r²SCAN predicts that ilmenite MgSnO3 has a magnetic moment of 0.00 μB per formula unit.